Q: What does r2SCAN meta-GGA give for AuCuBa (#187)?
A: The cell volume V (3 atoms) is 79.44 Å³ and the volume per atom is 26.48 Å³.

Q: What does DFT (PBEsol) give for WRhO<sub>5</sub> (#51) (remark: doubtful)?
A: The cell volume V (Z = 2) is 157.8 Å³ and the volume per atom is 11.27 Å³.

Task: estimate the r2SCAN meta-GGA result for Mg3Pt3Al (Cmmm).
Answer: cell volume V 476.3 Å³, number of formula units Z 4 and volume per atom 17.01 Å³

Q: What does r2SCAN meta-GGA give for germanium monosulfide (#136)?
A: The cell volume V (Z = 4) is 167.0 Å³ and the volume per atom is 20.87 Å³.

Q: What does HSE06 hybrid DFT give for AlRu<sub>4</sub>TiHf<sub>2</sub> (#47)?
A: The cell volume V is 122.3 Å³ and the number of formula units Z is 1.

Q: What does r2SCAN meta-GGA give for Ni<sub>2</sub>Po (#164)?
A: The cell volume V (Z = 4) is 223.0 Å³.

Q: What does r2SCAN+U+rVV10 give for TiAlCl<sub>6</sub> (#162)?
A: The cell volume V is 193.6 Å³ and the number of atoms in the cell is 8.

Task: estimate the CHGNet 0.3.0 (machine-learned potential) result for Na2CoF6 (Fm-3m).
Answer: cell volume V (Z = 4) 461.1 Å³ and volume per atom 12.81 Å³

Q: What does r2SCAN meta-GGA give for MgMnAl2 (P4/nmm)?
A: The cell volume V (Z = 2) is 129.0 Å³.

Task: estimate the r2SCAN+rVV10 result for NaGeCl3 (R3c).
Answer: cell volume V (hexagonal axes, Z = 6) 836.7 Å³

Task: estimate the r2SCAN meta-GGA result for ordered Hf<sub>1.5</sub>Ti<sub>0.5</sub>Ge (#42).
Answer: cell volume V 443.9 Å³ and number of atoms in the cell 24

Q: What does r2SCAN meta-GGA give for Nb<sub>4</sub>Ta<sub>14</sub>NaS<sub>4</sub> (#123)?
A: The cell volume V (23 atoms) is 428.3 Å³ and the volume per atom is 18.62 Å³.

Task: estimate the AM05 result for RhRu<sub>5</sub>NbTa (#25).
Answer: cell volume V 113.6 Å³ and number of formula units Z 1

Task: estimate the r2SCAN+rVV10 result for Sr2CuO3 (Immm).
Answer: cell volume V (12 atoms) 171.5 Å³ and volume per atom 14.29 Å³

Q: What does DFT-LDA give for InSeO3F (P21/m)?
A: The cell volume V is 173.4 Å³ and the number of formula units Z is 2.

Q: What does SevenNet-0 (machine-learned potential) give for Zn<sub>3</sub>CdSe<sub>3</sub>Te (#156)?
A: The cell volume V is 211.8 Å³ and the number of formula units Z is 1.

Task: estimate the SevenNet-l3i5 (machine-learned potential) result for Co<sub>3</sub>Y (#166).
Answer: cell volume V (hexagonal axes, 36 atoms) 523.1 Å³

Task: estimate the DFT (PBEsol) result for TiGeSi (#43).
Answer: cell volume V 352.0 Å³ and number of formula units Z 8

Task: estimate the DFT (PBEsol) result for PbSi7 (R3m).
Answer: cell volume V (hexagonal axes) 527.0 Å³ and number of atoms in the cell 24

Q: What does r2SCAN meta-GGA give for MnLa<sub>2</sub>BaSe<sub>5</sub> (#140)?
A: The cell volume V is 1003 Å³ and the number of formula units Z is 4.

Task: estimate the r2SCAN meta-GGA result for PbPt<sub>3</sub>Cs (#63).
Answer: cell volume V 564.4 Å³ and number of atoms in the cell 20

Q: What does DFT (PBEsol) give for Al<sub>2</sub>In<sub>4</sub>P<sub>5</sub>As (#156)?
A: The cell volume V (Z = 1) is 288.5 Å³.

Q: What does r2SCAN+rVV10 give for ordered Hg<sub>0.75</sub>Zn<sub>0.25</sub>S (#215)?
A: The cell volume V (8 atoms) is 190.8 Å³.

Task: estimate the HISS result for In<sub>6</sub>Ir (#123).
Answer: cell volume V 165.6 Å³ and number of formula units Z 1

Q: What does HSE06 hybrid DFT give for Ra2Sr2Ta3NbO14 (Pmm2)?
A: The cell volume V is 649.4 Å³, the number of formula units Z is 2 and the volume per atom is 14.76 Å³.

Q: What does PET-MAD-S 1.6 (machine-learned potential) give for copper?
A: The cell volume V is 45.85 Å³, the number of atoms in the cell is 4 and the volume per atom is 11.46 Å³.

Q: What does BEEF-vdW give for Mo<sub>4</sub>Ta<sub>4</sub>Nb (#44)?
A: The cell volume V (18 atoms) is 307.5 Å³.

Q: What does DFT (PBEsol) give for Co<sub>3</sub>MnB<sub>2</sub> (#42)?
A: The cell volume V (24 atoms) is 205.7 Å³.

Task: estimate the HSE12s result for IrPtTiMg (#216).
Answer: cell volume V 238.3 Å³ and number of formula units Z 4

Task: estimate the MACE-MPA-0 (machine-learned potential) result for Sn<sub>2</sub>InCuO<sub>6</sub> (#146).
Answer: cell volume V (hexagonal axes, Z = 3) 383.8 Å³

Task: estimate the GFN1-xTB (tight binding) result for W<sub>3</sub>SeS<sub>4</sub>Te (#8) (remark: doubtful: it relaxed to a cell whose proportions differ from the given one's by over 8%).
Answer: cell volume V 318.5 Å³ and number of atoms in the cell 18

Task: estimate the r2SCAN meta-GGA result for Al<sub>3</sub>Ni<sub>2</sub>Ru (#65).
Answer: cell volume V (Z = 2) 147.3 Å³